Simulation summary

According to rMS-RPBEl, tetragonal Ba2 Ge2 O1 Y2 [I4/mmm] has a volume of 28.1 Å³ per atom.